Q: What does DFT-PBE give for Mg3ScAg4 [Im-3m]?
A: The volume of the unit cell is 306.2 Å³ and the number of atoms in the cell is 16.